Computed values

Li3Sr2NbN4 in Pnnm, (011) surface, ending in Li over Li and N, from the bulk band edges / HSE06 / surface ionization energy 3.39 eV
RhTeBr in #156 / r²SCAN+rVV10 / electron effective mass 0.87 m_e
HfMoN2 in #62, (100) slab, thickness t = 13.6 Å / PBEsol / work function 4.41 eV
Y6Bi17TcO36 in #1 / r²SCAN (remark: with spin-orbit coupling) / energy above competing phases 109 meV/atom
amorphous As–Se (23 at.% As and 77 at.% Se) / r²SCAN with HSE06's shift (remark: a learned potential made the glass) / refractive index at 1550 nm 2.703
Li2NiO2 in Immm, at 600 K / r²SCAN+U / median speed (heat carriers along the worst direction) 2.6 km/s / median lifetime (heat carriers along the worst direction) 5.3 ps
KZnScS3 in #63 / r²SCAN shifted to the HSE06 gap / refractive index at long wavelengths 2.24 / electronic permittivity 5.02 / refractive index at 589 nm 2.36 / birefringence at long wavelengths 0.148 / birefringence at 589 nm 0.194 / Abbe number 13
Mo3B2 in #127, 300 K / r²SCAN / median free path (heat carriers) 71 nm / median speed (heat carriers) 3.0 km/s / median lifetime (heat carriers) 26 ps